Hf₂Pd₃In (101̄0) (P3̄m1), 12.0 Å film
functional: WC
remark: doubtful: it includes the strain energy of another functional's geometry
surface energy: 1.8 J m-2

Zr₅Te₄ (120) (I4/m)
functional: r²SCAN
surface energy: 0.6 J m-2

Zr₂InAl (110) (Pmmm), 10.0 Å film
functional: PBEsol
surface energy: 1.5 J m-2

Ba2PtSb2 (C2/m), (20-1) surface
functional: PBEsol
surface energy: 0.5 J m-2

Cd₂GeSe₄ (211) (I4̄2m)
functional: r²SCAN
surface energy: 0.4 J m-2

ScGa₂ (001) (Imma), Sc termination above 2 Ga
functional: r²SCAN
surface energy: 1.2 J m-2

AgCuInGaS₄ (112) (I4̄)
functional: r²SCAN+rVV10
surface energy: 0.8 J m-2

K₂VBr₆ (111) (Fm3̄m), 5.9 Å film
functional: r²SCAN
surface energy: 0.1 J m-2

Cu2CoSnS4 (I-42m), (001) surface, ending in half a plane of Cu over 2 S
functional: r²SCAN
surface energy: 0.5 J m-2

CaLa₂Ru (100) (C2/m), 6.3 Å film
functional: HSE06
remark: doubtful: it includes the strain energy of another functional's geometry
surface energy: 0.4 J m-2

Bi₆OsO₁₂ (101̄) (P1̄)
functional: r²SCAN
surface energy: 0.3 J m-2

RbNaHfTeO6 (F-43m), (211) surface
functional: r²SCAN+rVV10
surface energy: 1.6 J m-2